Task: estimate the MACE-MPA-0 (machine-learned potential) result for AgBiSrSe3 [Cmcm] (remark: without LO-TO splitting).
Answer: highest Γ-point phonon frequency 154 cm⁻¹

Task: estimate the PET-OMat-S (machine-learned potential) result for Ir6VSc [P4/mmm] (remark: without LO-TO splitting).
Answer: highest Γ-point phonon frequency 274 cm⁻¹

Task: estimate the r²SCAN result for SrSiTeO6 [P312] (remark: without LO-TO splitting).
Answer: highest Γ-point phonon frequency 754 cm⁻¹

Task: estimate the r²SCAN result for AgYCaSe3 [P2_1/m] (remark: without LO-TO splitting).
Answer: highest Γ-point phonon frequency 211 cm⁻¹

Task: estimate the r²SCAN result for MgAgAs-type hafnium nickel stannide (remark: without LO-TO splitting).
Answer: highest Γ-point phonon frequency 228 cm⁻¹

Task: estimate the PET-OMat-S+D3(BJ) (machine-learned potential) result for GaSc3N4 [I4/mmm] (at 5 GPa) (remark: without LO-TO splitting).
Answer: highest Γ-point phonon frequency 593 cm⁻¹

Q: What does r²SCAN give for CaBa2Na3P2As [Amm2] (remark: without LO-TO splitting)?
A: The highest Γ-point phonon frequency is 228 cm⁻¹.

Q: What does PBEsol give for B20 AlPt [P2_13] (uniaxial [111] strain of +1.2%) (remark: without LO-TO splitting)?
A: The highest Γ-point phonon frequency is 344 cm⁻¹.